Q: What does r2SCAN+rVV10 give for TlTmTe2 (10-14) [R-3m] (outermost layer Te, subsurface TlTm) (remark: 4f levels left out)?
A: The mean of the two principal surface stresses (tension positive) is 0.4 N/m.

Task: estimate the r2SCAN result for the (112) surface of Ti2OF5 [I4/mmm] (ending in half a plane of Ti2F2 over OF3).
Answer: mean of the two principal surface stresses (tension positive) 1.0 N/m

Q: What does r2SCAN give for Chevrel-phase AgMo6S8 (01-12) (outermost layer S, subsurface S and Mo)?
A: The mean of the two principal surface stresses (tension positive) is -0.6 N/m.

Q: What does r2SCAN+rVV10 give for monoclinic NbTe2 (10-1) (outermost layer Te, subsurface Nb)?
A: The mean of the two principal surface stresses (tension positive) is 0.6 N/m.

Task: estimate the r2SCAN+rVV10 result for Sr3Al2As4 (110) [C2/c] (outermost layer Sr, subsurface As).
Answer: mean of the two principal surface stresses (tension positive) 0.4 N/m

Task: estimate the r2SCAN result for Y2FeGaC (001) [P4/mmm] (outermost layer half a plane of FeGa, subsurface Y2C).
Answer: mean of the two principal surface stresses (tension positive) 0.9 N/m

Task: estimate the r2SCAN result for HfFeSi (001) [Pnma] (outermost layer Hf, subsurface Si).
Answer: mean of the two principal surface stresses (tension positive) 3.2 N/m

Task: estimate the r2SCAN+rVV10 result for Zn(N3)2 (010) [P2_1/c] (outermost layer N, subsurface N).
Answer: mean of the two principal surface stresses (tension positive) 0.2 N/m

Task: estimate the r2SCAN result for Y5MgCu4 (101) [P4/mmm] (outermost layer Cu, subsurface Y and Cu).
Answer: mean of the two principal surface stresses (tension positive) 0.6 N/m

Task: estimate the r2SCAN result for B2 PbS (211) (outermost layer PbS, subsurface PbS).
Answer: mean of the two principal surface stresses (tension positive) -0.6 N/m

Q: What does r2SCAN give for AgBi3O6 (10-1) [P2/m] (outermost layer half a plane of Bi, subsurface 2 O)?
A: The mean of the two principal surface stresses (tension positive) is 0.2 N/m.

Task: estimate the r2SCAN result for the (101) surface of YRh4B4 [P42/nmc] (ending in B over half a plane of Y and Rh).
Answer: mean of the two principal surface stresses (tension positive) 2.1 N/m